formula & symmetry & system & theory & Seebeck coefficient (1e+18 cm⁻³ doping, 300 K) [uV/K] & Seebeck coefficient (1e+19 cm⁻³ doping, 300 K) [uV/K] & Seebeck coefficient (1e+20 cm⁻³ doping, 300 K) [uV/K] & Seebeck coefficient (1e+21 cm⁻³ doping, 300 K) [uV/K] \\
\hline
Ag$_2$ZrTeO$_6$ & R$\bar{3}$ & valence-band holes & r²SCAN + spin-orbit coupling & 745 & 547 & 350 & 163 \\